{"compound": "Cu2Mn3Se4", "space_group": "#33", "method": "DFT-HSE06", "computed minimum direct energy gap [eV]": 2.18}
{"compound": "RaMnAm2S5", "space_group": "I4/mcm", "method": "DFT-HSE06", "computed minimum direct energy gap [eV]": 0.98}
{"compound": "Al2GeTe", "space_group": "I-42d", "method": "HSE06+D3", "computed minimum direct energy gap [eV]": 1.56, "computed E_g (with SOC) [eV]": 1.40, "density ρ [g/cm^3]": 4.10, "ΔE vs. competing phases [meV/atom]": 25}
{"compound": "AgAl5Te8", "space_group": "#111", "method": "DFT-HSE06", "computed minimum direct energy gap [eV]": 1.69}
{"compound": "AlAs2LiSi7", "space_group": "#186", "method": "DFT-HSE06", "computed minimum direct energy gap [eV]": 0.50}
{"compound": "RbHf6(CN2)2F21", "space_group": "C2/m", "method": "r2SCANh", "computed minimum direct energy gap [eV]": 4.74, "computed E_g (with SOC) [eV]": 4.69, "density ρ [g/cm^3]": 4.94, "ΔE vs. competing phases [meV/atom]": 44}
{"compound": "NaCuRe2O8", "space_group": "C2/m", "method": "DFT-HSE06", "computed minimum direct energy gap [eV]": 2.15, "computed E_g (with SOC) [eV]": 2.13, "computed smallest direct gap including spin–orbit coupling (SOC) [eV]": 2.13}
{"compound": "BiMgO3", "space_group": "#14", "method": "DFT-HSE06", "computed minimum direct energy gap [eV]": 2.74, "computed E_g (with SOC) [eV]": 2.19, "computed smallest direct gap including spin–orbit coupling (SOC) [eV]": 2.63}
{"compound": "Ca2H8U", "space_group": "#71", "method": "DFT-HSE06", "computed minimum direct energy gap [eV]": 2.28}
{"compound": "FIPu", "space_group": "#129", "method": "DFT-HSE06", "computed minimum direct energy gap [eV]": 0.63}
{"compound": "Br6KOs", "space_group": "#166", "method": "DFT-HSE06", "computed minimum direct energy gap [eV]": 1.41}
{"compound": "C19H18FNO", "space_group": "#4", "method": "DFT-HSE06", "computed minimum direct energy gap [eV]": 4.36, "computed E_g (with SOC) [eV]": 4.36}
{"compound": "As2CuMgO7", "space_group": "#14", "method": "DFT-HSE06", "computed minimum direct energy gap [eV]": 4.31}
{"compound": "LiCeOSe", "space_group": "P4/nmm", "method": "DFT-r2SCAN", "computed minimum direct energy gap [eV]": 0.69}
{"compound": "Ca2CuI2O2", "space_group": "#139", "method": "r2SCAN+rVV10", "computed minimum direct energy gap [eV]": 1.02, "computed E_g (with SOC) [eV]": 0.70}
{"compound": "BaMn3O14P4", "space_group": "#14", "method": "DFT-HSE06", "computed minimum direct energy gap [eV]": 5.38}
{"compound": "Ag2F14MgZr2", "space_group": "#12", "method": "DFT-r2SCAN", "computed minimum direct energy gap [eV]": 1.19}
{"compound": "IrK3O6Rb2", "space_group": "#12", "method": "DFT-r2SCAN", "computed minimum direct energy gap [eV]": 0.22}
{"compound": "Ga4GeSnTe2", "space_group": "#121", "method": "DFT-HSE06", "computed minimum direct energy gap [eV]": 0.84}
{"compound": "FH3O4S", "space_group": "#62", "method": "DFT-HSE06", "computed minimum direct energy gap [eV]": 7.83, "computed E_g (with SOC) [eV]": 7.77}
{"compound": "K2CdZn2S4", "space_group": "C2/m", "method": "DFT-HSE06", "computed minimum direct energy gap [eV]": 2.92, "computed E_g (with SOC) [eV]": 2.92}
{"compound": "AsCl6CuK", "space_group": "#5", "method": "r2SCAN+rVV10", "computed minimum direct energy gap [eV]": 1.13}
{"compound": "Ca6H2O19Si6", "space_group": "#2", "method": "DFT-HSE06", "computed minimum direct energy gap [eV]": 6.25, "computed E_g (with SOC) [eV]": 6.25}
{"compound": "Al4BiInSb4", "space_group": "#156", "method": "r2SCANh", "computed minimum direct energy gap [eV]": 0.64, "density ρ [g/cm^3]": 4.94, "ΔE vs. competing phases [meV/atom]": 29}